Simulation summary

Task: estimate the HSE06 result for Na4TeO5 [No. 2].
Answer: calculated band gap 4.02 eV

Task: estimate the r2SCAN result for Fe3Rh4Zn [No. 47].
Answer: permittivity at 633 nm (ε1) 3.9 and permittivity at 633 nm (ε2) 30

Q: What does r2SCAN give for Na3NpS4 [No. 13]?
A: The energy above hull is 34 meV/atom, the cohesive energy is 3.95 eV/atom, the density is 3.98 g/cm³ and the formation energy with spin-orbit coupling is -1.537 eV/atom.

Task: estimate the r2SCAN result for Ge7Si2C3 [P3m1].
Answer: density of states within about 0.4 eV of the Fermi level 0.143 states/eV per atom

Q: What does r2SCAN give for Ca2MgIn2 [No. 127]?
A: The permittivity at 633 nm (ε1) is -8.7 and the permittivity at 633 nm (ε2) is 6.8.

Task: estimate the HSE06 + SOC result for electron transport in C4H5AgN4S2 [No. 2].
Answer: highest power factor over relaxation time (300 K) 8.7 ×10¹⁰ W/(m K² s), highest power factor over relaxation time (600 K) 11 ×10¹⁰ W/(m K² s) and highest power factor over relaxation time (900 K) 9.9 ×10¹⁰ W/(m K² s)

Task: estimate the r2SCAN+rVV10 result for ZrNiGe half-Heusler (temperature: 300, grain: 20).
Answer: lattice thermal conductivity along c at 300 K by the Boltzmann equation in r2SCAN 21.38 W/(m K)

Task: estimate the r2SCAN + SOC result for electron transport in BOYS (Sr3Y(BO3)3) [No. 148].
Answer: highest power factor over relaxation time (300 K) 3.0 ×10¹⁰ W/(m K² s), highest power factor over relaxation time (600 K) 7.8 ×10¹⁰ W/(m K² s) and highest power factor over relaxation time (900 K) 12 ×10¹⁰ W/(m K² s)

Q: What does r2SCAN+U give for NiAl3V4O16 [No. 2]?
A: The shear modulus is 70 GPa and the Young's modulus is 174 GPa.

Task: estimate the r2SCAN result for SrCa2 [P-3m1].
Answer: states at the Fermi level per eV per atom of its element (Sr 4d) 0.96 and states at the Fermi level per eV per atom of its element (Ca 3d) 0.63

Q: What does r2SCAN give for a-SrO-SiO2-Sc2O3 (39.8 mol% SiO2 and 7.5 mol% Sc2O3, balance SrO) (remark: a learned potential made the glass)?
A: The formation energy is -3.240 eV/atom.

Q: What does r2SCAN give for double perovskite LiBa2OsO6?
A: The interband ε2 (3 eV) is 8.0 and the interband ε2 (5 eV) is 0.52.

Q: What does r2SCAN give for Na2MnHfS4 [No. 10]?
A: The energy above hull is 26 meV/atom, the cohesive energy is 4.49 eV/atom, the density is 4.25 g/cm³ and the formation energy with spin-orbit coupling is -1.543 eV/atom.

Task: estimate the r2SCAN result for HfZr2Ga9 [P4/mmm].
Answer: unscreened plasma energy of free electrons 7.47 eV, lowest plasmon 15.16 eV, plasmonic quality −ε1/ε2 at 633 nm 0.47, sunlight absorbed by an opaque piece 29 %, daylight through a 10 nm film 24 % and width of hyperbolic range 0.00 eV

Task: estimate the HSE06 result for a K vacancy (V_K) in KDyS2 [No. 166] (remark: further charges may be stable; 4f levels left out).
Answer: transition level above valence band (+1/-1) 0.45 eV and transition level below conduction band (+1/-1) 2.77 eV

Task: estimate the r2SCAN+rVV10 result for the 119Sn Mössbauer spectrum of HgSn2Bi2 [C2/m].
Answer: isomer shift against CaSnO3 or SnO2 (Sn) 2.60 mm/s, quadrupole splitting (Sn) 0.50 mm/s, field gradient Vzz (Sn) -5.99 ×10²¹ V/m² and field gradient's asymmetry (Sn) 0.07

Q: What does r2SCAN give for a neutral Mo vacancy (V_Mo) (site 2 of 2) in ZrMoN2 [No. 148] (simulation box of 48 atoms)?
A: The mean outward shift of the defect site's first shell of neighbours is 0.117 Å.

Task: estimate the r2SCAN result for a dilute Bi dopant in molybdenum hemicarbide (Mo2C) [No. 162] (remark: it replaces Mo).
Answer: heat of solution at saturation 4.98 eV and change of volume 10.0 Å³ per solute atom

Task: estimate the r2SCAN result for Hf3Hg2C2 [No. 166].
Answer: mean surface energy of the equilibrium shape 1.39 J/m², share of the equilibrium shape on its main form of face 38 %, flatness of the equilibrium shape 1.5, elongation of the equilibrium shape 1, sphericity of the equilibrium shape 0.85 and formation energy of a 5 nm particle -0.547 eV per atom

Q: What does r2SCAN give for Hf2WPd [P4/mmm]?
A: The electrons per atom (filled shells, Hf 5d) is 3.0, the band centre from the Fermi level (filled shells, Hf 5d) is -2.31 eV, the electrons per atom (filled shells, W 5d) is 5.1, the band centre from the Fermi level (filled shells, W 5d) is -1.77 eV, the electrons per atom (filled shells, Pd 4d) is 9.2 and the band centre from the Fermi level (filled shells, Pd 4d) is -3.91 eV.

Q: What does r2SCAN give for ScRhAuZn [F-43m]?
A: The absorption of a small sphere in water (400 to 700 nm) is 21 μm²/μm³ and the absorption of a small sphere in water (700 to 1350 nm) is 5.9 μm²/μm³.

Task: estimate the SevenNet-0+D3(BJ) (machine-learned potential) result for KAl2F7 [Cmmm].
Answer: lowest optical phonon at the zone centre (negative if imaginary) 68.33 cm⁻¹

Q: What does r2SCAN give for ZrPd6Bi [P4/mmm]?
A: The volume is 16.6 Å³/atom.

Task: estimate the r2SCAN result for ZrMoO5 [No. 15].
Answer: gap slope with pressure 23.5 meV/GPa, calculated gap slope with log volume -0.35 eV, calculated least direct gap slope with log volume -0.33 eV and hydrostatic bulk modulus 14.8 GPa

Task: estimate the r2SCAN result for NaSr2LaSe4 [P2/m] (on the lattice of NaSr2LaS4).
Answer: lowest optical phonon at the zone centre (negative if imaginary) 60.94 cm⁻¹

Q: What does r2SCAN+rVV10 give for Am3Bi [No. 194]?
A: The permittivity at 633 nm (ε1) is 1.8 and the permittivity at 633 nm (ε2) is 17.

Q: What does LDA give for CaPt2ZnSn [No. 129]?
A: The density of states within about 0.2 eV of the Fermi level is 0.536 states/eV per atom.

Q: What does r2SCAN+rVV10 give for C4H10O6Zn [C2/c]?
A: The electron mass (along b) is 2.5 m_e, the electron mass (at 9° from [10−1]) is 9.0 m_e and the electron mass (along [101]) is 13 m_e.

Q: What does r2SCAN give for YNiGe3 [No. 65]?
A: The states at the Fermi level is 0.25 per eV per atom.

Task: estimate the HLE16 result for CuAgCdSiSe2Te2 [No. 5].
Answer: electron effective mass 0.17 m_e

Task: estimate the r2SCAN result for La2Au4InSn3 [No. 115].
Answer: mean Bader basin volume (La) 24.4 Å³, mean Bader basin volume (Au) 26.3 Å³, mean Bader basin volume (In) 21.4 Å³ and mean Bader basin volume (Sn) 22.5 Å³

Q: What does r2SCAN+rVV10 give for Y2Ni2S5 [No. 71]?
A: The formation energy is -1.50 eV/atom.